First-principles data

Task: estimate the r2SCAN+D3(BJ) result for Zr6AlC in R-3, rhombohedral.
Answer: unit cell volume (hexagonal axes) 482.9 Å³ and number of formula units Z 3

Task: estimate the DFT-r2SCAN result for wurtzite CdSe.
Answer: unit cell volume 115.5 Å³, number of atoms in the cell 4 and volume per atom 28.87 Å³

Task: estimate the SevenNet-l3i5 (machine-learned potential) result for BiS2 in C2/c.
Answer: unit cell volume 613.4 Å³ and number of formula units Z 8

Task: estimate the DFT (LDA) result for WMoSe4 in P-6m2.
Answer: unit cell volume (6 atoms) 116.8 Å³

Task: estimate the PET-MAD-S 1.6 (machine-learned potential) result for Ge3Bi6SbAs2 in C2/m.
Answer: unit cell volume 667.1 Å³ and number of formula units Z 2

Task: estimate the SevenNet-l3i5 (machine-learned potential) result for Ba3La4Se9 in R3, rhombohedral.
Answer: unit cell volume (hexagonal axes, Z = 3) 1752 Å³

Q: What does MACE-MPA-0 (machine-learned potential) give for La3Bi2Te in P-3m1, trigonal?
A: The unit cell volume is 217.2 Å³, the number of atoms in the cell is 6 and the volume per atom is 36.21 Å³.

Task: estimate the DFT-r2SCAN result for Cu2Te in P-3m1.
Answer: unit cell volume 117.7 Å³ and number of formula units Z 2

Task: estimate the r2SCAN+rVV10 result for AlPO2S2 in P42/m.
Answer: unit cell volume (24 atoms) 463.0 Å³ and volume per atom 19.29 Å³

Task: estimate the DFT-r2SCAN result for La3Cu in Imm2, orthorhombic.
Answer: unit cell volume (Z = 2) 241.9 Å³

Task: estimate the r2SCAN+rVV10 result for Ag2CdGeTe4 in I-42m, tetragonal.
Answer: unit cell volume 506.2 Å³ and number of atoms in the cell 16

Q: What does PET-OMAD-S (machine-learned potential) give for MgSn5 in R32, rhombohedral?
A: The unit cell volume (hexagonal axes, 18 atoms) is 456.3 Å³.